crystal, symmetry, system, method, remark, result
TiIrGa5, P4/mmm, -, DFT (r2SCAN), -, unscreened Drude plasma frequency ħω_p 5.21 eV; minimum Drude plasma frequency over polarization directions 4.04 eV; lowest-energy plasmon 15.30 eV; solar absorptivity of the opaque material 43 %; fraction of daylight transmitted by a 10-nm-thick film 23 %; hyperbolic window width 0.00 eV
Pd6PtIn, C2/m, -, DFT (r2SCAN), -, stiffness matrix element C46 3.8 GPa
TaRuSb, F-43m, -, DFT (r2SCAN), -, high-frequency dielectric constant 17.6; vibrational part of the static dielectric constant 12.0; index of refraction (n) 4.20; optical anisotropy Δn 0.000; reflectance R (hν < E_g) 0.379; clamped-ion polarisability 11.8 Å³ per formula unit
BaPdZnSn2, I-4m2, -, DFT (r2SCAN), -, maximum ρλ over the transport axes 17.0 ×10⁻¹⁶ Ω m²
Na5CuN2, I4/mmm, at 4 GPa, MACE-MPA-0 (machine-learned potential), -, cell volume per atom 21.2 A^3/atom
Rb4GaBr7, C2, -, r²SCAN+rVV10, -, m_e* 1.30 m_0
4M-YSeF, -, "v_Se, site 2e at 0.16 0.25 0.99", hybrid DFT (HSE06), further charges may be stable, (+/2+) defect level above the top of the valence band 2.45 eV; (+/2+) defect level below the bottom of the conduction band 0.60 eV; (0/+) defect level above the top of the valence band 2.71 eV; (0/+) defect level below the bottom of the conduction band 0.34 eV
LaMgPH2, P4mm, -, DFT (r2SCAN), -, magnitude of the Mg quadrupole coupling constant 5.85 MHz; highest ν_NQR(Mg) 1.76 MHz; P-site V_zz 2.84 ×10²¹ V/m²; EFG asymmetry (P) 0.00; H-site V_zz 0.32 ×10²¹ V/m²; EFG asymmetry (H) 0.39
BaNi2Sc8O15, Cmc21, -, r²SCAN+U shifted to the HSE06 gap, -, zero-frequency electronic refractive index 1.99; high-frequency dielectric constant 3.96; refractive index at 589 nm 2.03; optical anisotropy Δn in the long-wavelength limit 0.021; Δn(589 nm) 0.022; Abbe number (ν_d) 39
PdPtB, Pmn21, 1 + 1 superlattice, hybrid DFT (HSE06), -, theoretical energy gap 0.00 eV
LiI2Br, P1, -, r²SCAN+rVV10, -, atomization energy per atom 2.32 eV atom⁻¹; calculated density 4.35 g cm⁻³; ΔE_f with SOC -0.814 eV atom⁻¹
Cs2KNaOI2, Immm, -, DFT (r2SCAN), -, m_e* 0.38 m_0
AcCrRuO6, C2, -, r²SCAN+U, -, E_above_hull 33 meV atom⁻¹; calculated density 6.50 g cm⁻³; ΔE_f with SOC -2.280 eV atom⁻¹
MgAg2In (100), Fm-3m, half a plane of Ag termination above MgIn, DFT (r2SCAN), -, surface energy γ 0.96 J/m^2
Ra3LaMn2O8, Amm2, -, DFT (r2SCAN), the magnetic order is undecided, total magnetic moment per atom 0.50 Bohr magnetons per atom
C12H12BiCl3N2, P-1, -, r²SCAN+rVV10, -, cell volume per atom 12.1 A^3/atom
MgNiAs, P4/nmm, -, DFT (r2SCAN), -, 400–700 nm absorption cross section per volume of a sphere in water in the small-particle limit 13 μm²/μm³; 700–1350 nm absorption cross section per volume of a sphere in water in the small-particle limit 14 μm²/μm³
Mg2VN3, Cmc21, Mo_V, r²SCAN with HSE06 band edges, further charges may be stable, full width at half maximum of the emission band at 300 K for hole capture at charge 0 0.48 eV
ErNi4Au, F-43m, -, DFT (r2SCAN), -, B_0 167 GPa
Sr3LaAgMn2O9, P321, temperature: 300, Boltzmann equation in r²SCAN+U, -, "mean phonon Γ/ω (r2SCAN+U, 300 K) 2.7 %; wave-like tunneling fraction of the lattice thermal conductivity at 300 K from the Boltzmann transport equation with r2SCAN+U 25.56 %"
NaCeIn2Br6, R3, -, r²SCAN+U, -, theoretical minimum direct energy gap 2.13 eV
Ga5As3Te3, Pc, -, r²SCAN+rVV10, -, cell volume per atom 26.1 A^3/atom
ordered Sn1.5SiGe0.5N4, Cm, at 2.5 GPa, GW (G0W0 from r²SCAN), -, theoretical lowest direct bandgap 2.424 eV
Fr2BiCuCl6, Fm-3m, -, r²SCAN+rVV10 shifted to the HSE06 gap, -, zero-frequency electronic refractive index 2.13; high-frequency dielectric constant 4.55; refractive index at 589 nm 2.30; threshold energy for direct absorption of 1 per micrometer 3.15 eV; theoretical absorption onset relative to the band gap 1.05 eV; threshold energy for direct absorption of 10 per micrometer 3.20 eV